Simulation summary

YRuB₂ (Pnma, No. 62) by r2SCAN meta-GGA => total spin moment 0.00 μB/formula unit
Al₂Si₄O₁₁ (P1, No. 1) by r2SCAN meta-GGA => total spin moment 0.00 μB/formula unit
MoMnCo₆ (Pmm2, No. 25) by r2SCAN meta-GGA => total spin moment 0.00 μB/formula unit
Ti3Sn7O20 (Cmmm) by r2SCAN meta-GGA => total spin moment 0.00 μB/formula unit
KSc2Se6 (Immm) by r²SCAN+rVV10 => total spin moment 0.00 μB/formula unit
Ir9Pt12Cu2Zn4 (P-31m) by DFT-LDA => total spin moment 0.00 μB/formula unit
C15 PuNi₂ (Fd3̄m, No. 227) by HSE06 hybrid DFT (remark: other calculations of this phase find no net moment) => total spin moment 5.05 μB/formula unit
LuZn₃As₃ (P6₃/mmc, No. 194) by HSE06 hybrid DFT => total spin moment 0.00 μB/formula unit
CsNaPuCl₆ (P3̄1c, No. 163) by r²SCAN+U => total spin moment 4.00 μB/formula unit
AgAuS (Cmme, No. 67) by r²SCAN+rVV10 => total spin moment 0.00 μB/formula unit
CrO (Cccm) by r²SCAN+U+rVV10 => total spin moment 0.00 μB/formula unit
Li₃LuBi₂S₆ (P3̄m1, No. 164) by r²SCAN+D4 => total spin moment 0.00 μB/formula unit